- CdNdFrPo3 in No. 63: r²SCAN+rVV10 shear elastic modulus 12 GPa, modulus of elasticity in tension 30 GPa
- MgRh4Zn2Si in P4/mmm: r²SCAN shear elastic modulus 95.2 GPa, modulus of elasticity in tension 245 GPa, Poisson's ratio σ 0.29, calculated density 9.28 g/cc, K 189 GPa, A^U 0.07
- IrLa2B10 in No. 55: r²SCAN shear elastic modulus 153 GPa, modulus of elasticity in tension 363 GPa, Poisson's ratio σ 0.19, calculated density 6.78 g/cc, K 195 GPa, A^U 0.33
- In2NiBiO6 in No. 146: r²SCAN+U shear elastic modulus 59.0 GPa, modulus of elasticity in tension 157 GPa, Poisson's ratio σ 0.33, calculated density 7.75 g/cc, K 153 GPa, A^U 0.14
- V3InO8 in No. 1: r²SCAN+U shear elastic modulus 45 GPa, modulus of elasticity in tension 123 GPa
- BiLiCs2Br6 in No. 225: r²SCAN+rVV10 shear elastic modulus 11.7 GPa, modulus of elasticity in tension 29.8 GPa, Poisson's ratio σ 0.27, calculated density 4.71 g/cc, K 21.8 GPa, A^U 0.01
- IrRhNiNb in No. 47: r²SCAN shear elastic modulus 142 GPa, modulus of elasticity in tension 364 GPa, Poisson's ratio σ 0.28, calculated density 13.3 g/cc, K 272 GPa, A^U 0.33
- YNi2Ga in P63/mmc: r²SCAN shear elastic modulus 46.0 GPa, modulus of elasticity in tension 120 GPa, Poisson's ratio σ 0.30, calculated density 7.02 g/cc, K 96.8 GPa, A^U 0.45